Calculated properties

When BaNiIn (P21/m) is calculated with r2SCAN+rVV10, the energy width ΔE of the hyperbolic window is 0.00 eV and the ⟨ε_2^inter⟩ (800–2500 nm) is 28.

We ran r2SCAN + spin-orbit coupling on WMoS4 (Amm2) (remark: The undoped crystal's own electrons and holes change the coefficient by 10 μV/K or more up to 10¹⁸ per cm³ at 900 K, and the second set's often at heavier doping and lower temperature too. Those values hang on the gap, and on giving electrons and holes the same relaxation time. r2SCAN usually makes a gap too narrow. HSE06 gives these bands a gap of 1.49 eV) and found that its undoped thermopower S at 600 K with relaxation time inversely proportional to the DOS is 599 μV K⁻¹ and its undoped thermopower S at 900 K with relaxation time inversely proportional to the DOS is 478 μV K⁻¹.

We ran r2SCAN+rVV10 shifted to the HSE06 gap on La4PtBr5 (P-1) and found that its calculated absorption onset energy minus bandgap is 0.03 eV, its absorption threshold for vertical transitions at α = 10 μm⁻¹ is 0.49 eV, its coefficient of direct absorption for 589 nm light is 31 per μm and its maximum theoretical PV efficiency for a 0.5-micrometer-thick absorber (direct absorption only) is 9.5 %.

When HfBi2Sb (Cmc21) is calculated with r2SCAN, the calculated band gap E_g is 0.00 eV.

We ran r2SCAN+rVV10 on FrRbH2 (P4/mmm) and found that its in-plane (ab) hole effective mass is 0.53 m0 and its hole mass parallel to the c-axis is 1.6 m0.

We ran r2SCAN and HSE06 on Sr3O2(PO4) (Cmc21) and found that its wavenumber of the highest-lying longitudinal polar phonon is 1037 cm^-1.

We ran r2SCAN+U on MnUO4 (Imma) (at T = 600 K) and found that its cutoff frequency for 50% of the phonon heat transport in 100 nm grains is 81 cm^-1 and its cutoff frequency for 90% of the phonon heat transport in 100 nm grains is 440 cm^-1.

When cubic hafnium oxide (111) with a cubic zirconia(111) overlayer is calculated with r2SCAN+rVV10, the work of separation W_sep is 2.53 J m-2, the closest atomic contact across the interface is 2.19 Å and the interface dipole potential step ΔV is -0.0787 eV.

When Zr5ZnAl4 (P4/mmm) is calculated with r2SCAN, the lightness (L*) is 75, the a* is 3, the b* value is -1 and the colour coordinate C* (CIELAB) is 3.

When Cu5O2(SeO3)2Cl2 (P21/c) is calculated with r2SCAN, the ΔE_hull is 0.0 meV per atom, the cohesion energy is 3.73 eV/atom and the ρ is 4.62 g/cm^3.

When Sc4AuNi2Zn (R-3m) is calculated with PBEsol, the ΔE_f is -0.52 eV/atom.

When VH2Cl6 (C2) is calculated with HSE06, the maximum absolute local magnetic moment on V (atomic-sphere integration) is 0.88 Bohr magnetons.

When Sb on La's site in LaSbS2Br2 (P21/c) (site 4e at 0.38 0.62 0.26) is calculated with HSE06 (remark: further charges may be stable), the (−/0) acceptor level above the valence band is 2.20 eV, the (−/0) acceptor level below the conduction band is 0.79 eV, the (2−/−) double acceptor level above the valence band is 2.71 eV and the (2−/−) double acceptor level below the conduction band is 0.28 eV.

When LaYAs (I4/mmm) is calculated with r2SCAN+rVV10, the NN Y–As separation is 2.92 Å and the shortest La–La distance is 3.02 Å.

We ran r2SCAN on Hf4TiSn3O16 (P1) and found that its ΔE_f is -2.98 eV/atom.

When NbVF6 (I4/mmm) (under biaxial strain of +4.5% in the (001) plane, other dimensions fixed) is calculated with r2SCAN, the highest Γ-point phonon frequency of the simulation cell is 569.1 cm^-1, the maximum local spin moment is 2.333 Bohr magnetons, the strain energy per atom is 44.60 meV per atom and the ⟨σ_∥⟩ (tension positive) is 8.465 GPa.

We ran HSE06 on C19H17NS2 (P-1) and found that its calculated band gap E_g is 4.03 eV.

We ran r2SCAN+rVV10 on Hf4ON (P21/c) and found that its shear modulus is 120 GPa and its Young's modulus is 299 GPa.

We ran MGGAC on ordered Mg0.25Cd0.5Hg0.25Se (Amm2) and found that its CBM effective mass is 0.14 m0.

We ran sX-LDA on the (001) surface of SrPb2F6 (Immm) (12.4 Å film) and found that its calculated lowest direct bandgap is 5.986 eV.

When a neutral Te vacancy in Mg2Cd3TeSe4 (I-4m2) is calculated with r2SCAN+rVV10, the vacancy-induced Δμ_tot is 0.00 Bohr magnetons.

When Mn4O7F (Pc) is calculated with r2SCAN+U, the net magnetization is 1.08 μB per atom.

When CsTlZnCl4 (P21/m) is calculated with r2SCAN+rVV10, the m_e* along a is 0.52 m0, the electron effective mass m_e* along the b direction is 0.52 m0 and the conduction-band effective mass normal to the (001) plane is 7.0 m0.

We ran r2SCAN with HSE06 band edges on substitutional Eu on the Li site (Eu_Li) in (H3O)LiSO4 (Pna21) (remark: further charges may be stable) and found that its number of unpaired electrons (q = +2) is 6, its number of unpaired electrons (q = +1) is 7 and its number of unpaired electrons (q = 0) is 8.